| Crystal | Symmetry | Functional | Result |
|---|---|---|---|
| PtPd2NiSi4 | Pm | PW91 | unit-cell volume 117.0 Å³; number of formula units Z 1 |
| H2SO4 | C2/c | r2SCAN | unit-cell volume (Z = 4) 311.1 Å³ |
| RbKP3 | Fmmm | r2SCAN | unit-cell volume 1224 Å³; number of atoms in the cell 40 |
| Ba3BeN2O | P4/mmm | r2SCAN | unit-cell volume 144.8 Å³; number of atoms in the cell 7 |
| TaP | P63/mmc | r2SCAN+rVV10 | unit-cell volume (Z = 2) 62.51 Å³ |
| Ta7Pt | I4/mmm | PBEsol | unit-cell volume (16 atoms) 274.9 Å³ |
| PbGe3Sn2S2Se4 | Amm2 | rev-vdW-DF2 | unit-cell volume (Z = 2) 596.4 Å³ |
| GaAlPSb | P-4m2 | PBEsol | unit-cell volume 194.5 Å³; number of formula units Z 2; volume per atom 24.31 Å³ |
| BaSr4O5 | R-3m | r2SCAN+U | unit-cell volume (hexagonal axes, 30 atoms) 538.5 Å³ |
| Cs2ReO2S2 | C2/c | r2SCAN+rVV10 | unit-cell volume (28 atoms) 758.0 Å³ |
| C14H18N4O12Zn | P-1 | r2SCAN+rVV10 | unit-cell volume (49 atoms) 437.6 Å³; volume per atom 8.930 Å³ |
| Si2Ge3 | R3m | r2SCAN | unit-cell volume (hexagonal axes) 647.9 Å³; number of formula units Z 6 |
| KScSn2O6 | Pmm2 | MACE-MPA-0 (machine-learned potential) | unit-cell volume 140.4 Å³; number of formula units Z 1 |
| Zr4ZnSnC2 | P-6m2 | r2SCAN | unit-cell volume (Z = 1) 140.6 Å³; volume per atom 17.58 Å³ |
| AuPd2Sn | P-6m2 | PBE | unit-cell volume 74.72 Å³; number of formula units Z 1 |
| Pd3Pt3Sn2 | P63/mmc | r2SCAN | unit-cell volume (16 atoms) 258.9 Å³ |